Simulation summary

With r2SCAN, we obtain for PdPt3B2 (space group Pm) a C46 of 1.1 GPa.

With r2SCAN, we obtain for Dy4B6O15 (space group C2/c) a C11 of 317 GPa, a C12 of 103 GPa, a C13 of 124 GPa, a C22 of 321 GPa, a C23 of 113 GPa and a C33 of 245 GPa.

Calculations on Mg4Pt2Ag3 (space group C2/m) with r2SCAN yield a C11 of 161 GPa, a C12 of 80.2 GPa, a C13 of 52.1 GPa, a C22 of 158 GPa, a C23 of 54.9 GPa and a C33 of 166 GPa.

Calculations on K3VO2(SO4)2 (space group P21) with r2SCAN yield a C11 of 47.1 GPa, a C12 of 13.5 GPa, a C13 of 13.7 GPa, a C22 of 43.7 GPa, a C23 of 12.6 GPa and a C33 of 43.2 GPa.